crystal; space group; case; method; remark; mean transverse strain [%]
K2NiF4-type Ca2GeO4; I4/mmm; +1.5% uniaxial strain along [110]; HSE06; -; -0.316
tetragonal InGa2; I4/mmm, no. 139; +2% [100] uniaxial strain; r2SCAN; doubtful: the k-mesh, or the interpolation on it, may be too coarse; -0.720
trigonal LaScAl2O6; P-3m1, no. 164; +1.5% [11-20] uniaxial strain; r2SCAN; -; -0.518